Simulation summary

- Ra2AgF6 (Cmce): r²SCAN Ag-projected spin moment magnitude from a calculation with spin-orbit coupling 0.56 μB, net μ<sub>spin</sub> (SOC) 0.99 μB per formula unit
- tetragonal NiMnTaO<sub>6</sub> (P4<sub>2</sub>nm): r²SCAN+U Ni-projected spin moment magnitude from a calculation with spin-orbit coupling 1.17 μB, Mn-projected spin moment magnitude from a calculation with spin-orbit coupling 2.65 μB, net μ<sub>spin</sub> (SOC) 4.00 μB per formula unit
- orthorhombic EuPtCd (Pnma): r²SCAN Eu-projected spin moment magnitude from a calculation with spin-orbit coupling 6.71 μB, net μ<sub>spin</sub> (SOC) 6.94 μB per formula unit
- orthorhombic Ba<sub>3</sub>NpN<sub>4</sub> (Pmn2<sub>1</sub>): r²SCAN Np-projected spin moment magnitude from a calculation with spin-orbit coupling 0.92 μB
- Pu2Pt2In (P4/mbm): r²SCAN Pu-projected spin moment magnitude from a calculation with spin-orbit coupling 4.51 μB
- monoclinic Y<sub>2</sub>MnNpO<sub>8</sub> (C2/m): r²SCAN Mn-projected spin moment magnitude from a calculation with spin-orbit coupling 3.20 μB
- YbP5 (P21/m): r²SCAN Yb-projected spin moment magnitude from a calculation with spin-orbit coupling 0.35 μB
- triclinic Ba<sub>2</sub>InPuO<sub>6</sub> (P-1): r²SCAN Pu-projected spin moment magnitude from a calculation with spin-orbit coupling 2.55 μB, net μ<sub>spin</sub> (SOC) 2.83 μB per formula unit